AlPd12La4 (Im-3m) was studied in DFT (r2SCAN), where its mean Bader basin volume (La) equals 19.0 Å³, its mean Bader basin volume (Pd) equals 19.6 Å³ and its mean Bader basin volume (Al) equals 6.9 Å³.
Within r2SCAN+U, CrRaF4 (I4/mcm) is found to have a mean Bader basin volume (Ra) of 27.6 Å³, a mean Bader basin volume (Cr) of 14.0 Å³ and a mean Bader basin volume (F) of 16.4 Å³.
Within DFT (r2SCAN), Sc2CoIr5B2 (P4/mbm) is found to have a mean Bader basin volume (Sc) of 9.3 Å³, a mean Bader basin volume (Co) of 10.2 Å³, a mean Bader basin volume (Ir) of 18.1 Å³ and a mean Bader basin volume (B) of 6.4 Å³.
Within DFT (r2SCAN), Au6Pd5Mn (Cmmm) is found to have a mean Bader basin volume (Mn) of 10.8 Å³, a mean Bader basin volume (Pd) of 15.4 Å³ and a mean Bader basin volume (Au) of 17.7 Å³.
Within DFT (r2SCAN), Th3PN3 (R-3) is found to have a mean Bader basin volume (Th) of 22.3 Å³, a mean Bader basin volume (P) of 31.6 Å³ and a mean Bader basin volume (N) of 16.5 Å³.
GaSr2SbSe5 (Cmc21) was studied in r2SCAN+rVV10, where its mean Bader basin volume (Sr) equals 19.3 Å³, its mean Bader basin volume (Ga) equals 14.4 Å³, its mean Bader basin volume (Sb) equals 22.1 Å³ and its mean Bader basin volume (Se) equals 33.1 Å³.
Within DFT (r2SCAN), YPdAu (I4mm) is found to have a mean Bader basin volume (Y) of 14.2 Å³, a mean Bader basin volume (Pd) of 21.6 Å³ and a mean Bader basin volume (Au) of 24.2 Å³.
Cs2AsH (Cmcm) was studied in r2SCAN+rVV10, where its mean Bader basin volume (Cs) equals 42.9 Å³, its mean Bader basin volume (As) equals 49.4 Å³ and its mean Bader basin volume (H) equals 11.1 Å³.
Ir2Ni2V (C2/m) was studied in DFT (r2SCAN), where its mean Bader basin volume (V) equals 8.7 Å³, its mean Bader basin volume (Ni) equals 10.5 Å³ and its mean Bader basin volume (Ir) equals 16.4 Å³.
Within r2SCAN+U, RbAcCoO4 (P21/m) is found to have a mean Bader basin volume (Rb) of 28.0 Å³, a mean Bader basin volume (Co) of 9.1 Å³, a mean Bader basin volume (Ac) of 22.1 Å³ and a mean Bader basin volume (O) of 17.8 Å³.
SnAu4Ag4 (I4/mmm) was studied in DFT (r2SCAN), where its mean Bader basin volume (Ag) equals 16.5 Å³, its mean Bader basin volume (Au) equals 19.4 Å³ and its mean Bader basin volume (Sn) equals 18.4 Å³.
Au3Mn (Pmmn) was studied in DFT (r2SCAN), where its mean Bader basin volume (Mn) equals 11.1 Å³ and its mean Bader basin volume (Au) equals 18.9 Å³.
CuAgO2 (C2) was studied in r2SCAN+U, where its mean Bader basin volume (Ag) equals 16.5 Å³, its mean Bader basin volume (Cu) equals 10.8 Å³ and its mean Bader basin volume (O) equals 11.4 Å³.
Ga2Fe3Si3 (P-1) was studied in DFT (r2SCAN), where its mean Bader basin volume (Fe) equals 11.7 Å³, its mean Bader basin volume (Ga) equals 12.4 Å³ and its mean Bader basin volume (Si) equals 12.5 Å³.
Within r2SCAN+U+rVV10, NpCrCl6 (C2/m) is found to have a mean Bader basin volume (Cr) of 9.3 Å³, a mean Bader basin volume (Np) of 20.6 Å³ and a mean Bader basin volume (Cl) of 29.2 Å³.
α-molybdenum trichloride was studied in r2SCAN+U+rVV10, where its mean Bader basin volume (Mo) equals 13.9 Å³ and its mean Bader basin volume (Cl) equals 27.8 Å³.
HfP2O7 (Pnnm) was studied in DFT (r2SCAN), where its mean Bader basin volume (Hf) equals 9.8 Å³, its mean Bader basin volume (P) equals 2.7 Å³ and its mean Bader basin volume (O) equals 17.4 Å³.
Within DFT (r2SCAN), Sb3O4Cl (P2/c) is found to have a mean Bader basin volume (Sb) of 20.0 Å³, a mean Bader basin volume (O) of 14.6 Å³ and a mean Bader basin volume (Cl) of 28.5 Å³.
Within DFT (r2SCAN), Ir2CoCa2 (Immm) is found to have a mean Bader basin volume (Ca) of 13.6 Å³, a mean Bader basin volume (Co) of 17.8 Å³ and a mean Bader basin volume (Ir) of 27.4 Å³.
Ga2Ag2Ba3 (C2/m) was studied in DFT (r2SCAN), where its mean Bader basin volume (Ba) equals 32.2 Å³, its mean Bader basin volume (Ag) equals 38.9 Å³ and its mean Bader basin volume (Ga) equals 29.5 Å³.
Within r2SCAN+rVV10, TcTlCsCl6 (P-31c) is found to have a mean Bader basin volume (Cs) of 38.2 Å³, a mean Bader basin volume (Tl) of 35.0 Å³, a mean Bader basin volume (Tc) of 12.4 Å³ and a mean Bader basin volume (Cl) of 32.7 Å³.
Within DFT (r2SCAN), Er(ClO4)3·H2O (P-1) is found to have a mean Bader basin volume (Er) of 12.3 Å³, a mean Bader basin volume (H) of 2.1 Å³, a mean Bader basin volume (Cl) of 5.1 Å³ and a mean Bader basin volume (O) of 15.4 Å³.
Within DFT (r2SCAN), TaMnCu6Se8 (F-43m) is found to have a mean Bader basin volume (Cu) of 14.8 Å³, a mean Bader basin volume (Mn) of 11.1 Å³, a mean Bader basin volume (Ta) of 14.3 Å³ and a mean Bader basin volume (Se) of 30.6 Å³.
HgLaO2Br (P21/m) was studied in DFT (r2SCAN), where its mean Bader basin volume (La) equals 19.6 Å³, its mean Bader basin volume (Hg) equals 21.6 Å³, its mean Bader basin volume (O) equals 13.8 Å³ and its mean Bader basin volume (Br) equals 33.6 Å³.
Within r2SCAN+rVV10, germanium monosulfide (Amm2) is found to have a mean Bader basin volume (Ge) of 18.2 Å³ and a mean Bader basin volume (S) of 24.6 Å³.
Np2KCs3Te6 (C2/m) was studied in r2SCAN+rVV10, where its mean Bader basin volume (Cs) equals 41.1 Å³, its mean Bader basin volume (K) equals 21.6 Å³, its mean Bader basin volume (Np) equals 23.0 Å³ and its mean Bader basin volume (Te) equals 51.2 Å³.
MnTlH2Cl8 (C2/m) was studied in r2SCAN+U+rVV10, where its mean Bader basin volume (Tl) equals 17.7 Å³, its mean Bader basin volume (Mn) equals 9.5 Å³, its mean Bader basin volume (H) equals 2.9 Å³ and its mean Bader basin volume (Cl) equals 30.0 Å³.
Within DFT (r2SCAN), RhAcH6 (R-3m) is found to have a mean Bader basin volume (Ac) of 23.2 Å³, a mean Bader basin volume (Rh) of 16.9 Å³ and a mean Bader basin volume (H) of 6.8 Å³.
Within DFT (r2SCAN), In2ZnLa2 (C2/m) is found to have a mean Bader basin volume (La) of 26.8 Å³, a mean Bader basin volume (Zn) of 22.6 Å³ and a mean Bader basin volume (In) of 32.7 Å³.
Within DFT (r2SCAN), TaNbNi2B2 (Amm2) is found to have a mean Bader basin volume (Ta) of 12.0 Å³, a mean Bader basin volume (Nb) of 11.9 Å³, a mean Bader basin volume (Ni) of 12.4 Å³ and a mean Bader basin volume (B) of 8.7 Å³.
Within DFT (r2SCAN), CsCmW2O8 (C2/c) is found to have a mean Bader basin volume (Cs) of 29.1 Å³, a mean Bader basin volume (Cm) of 17.0 Å³, a mean Bader basin volume (W) of 9.2 Å³ and a mean Bader basin volume (O) of 13.3 Å³.
MnEuBaS3 (Cmcm) was studied in r2SCAN+rVV10, where its mean Bader basin volume (Ba) equals 27.1 Å³, its mean Bader basin volume (Eu) equals 18.8 Å³, its mean Bader basin volume (Mn) equals 13.4 Å³ and its mean Bader basin volume (S) equals 31.3 Å³.